First-principles data

When orthorhombic Co1 O6 Y3 in Cmc2$_{1}$, no. 36 is calculated with r2SCAN+U, the unit cell volume is 530.4 Å³ and the number of formula units Z is 4.

We ran r2SCAN+rVV10 on hexagonal Cu1 Mo2 Nb1 Se6 in P6$_{3}$/mcm, no. 193 and found that its unit cell volume is 385.4 Å³ and its number of formula units Z is 2.